Computed values

With r2SCAN meta-GGA, we obtain for ThSnF6 [P2] a unit-cell volume (8 atoms) of 133.5 Å³ and a volume per atom of 16.69 Å³.
Calculations on KIn2CSb [P4mm, #99] with DFT (PBEsol) yield a cell volume V (5 atoms) of 136.4 Å³.